C13H8CuN4O6 (P-1, #2) by r²SCAN+rVV10 → onset of opposite-spin states below the top of the valence band 0.00 eV, opposite-spin CBM relative to the overall CBM 0.11 eV
rubidium palladium uranium sulfide (Rb2Pd3US6) (Fmmm, #69) by DFT-r2SCAN → effective mass of electrons 1.50 mₑ
zinc selenide (ZnSe) (R3m, #160) by DFT-HSE06 → computed energy gap 2.5 eV [experimental value: ZnSe (cubic, F-43m): band gap = 2.67 eV (300 K)]
BaAg2Sn3 (P6/mmm) by DFT (LDA) (remark: doubtful) → electronic DOS in a window of about ±0.2 eV centered on the Fermi energy 0.404 states/eV per atom